First-principles data

compound & symmetry & case & theory & remark & heat of solution from its element [eV] \\
\hline
SnCu$_3$ & #194 & dilute solid solution of silicon & DFT-r2SCAN & it replaces Sn; with a chemical potential of 0.0 eV for the replaced atom & -0.03 \\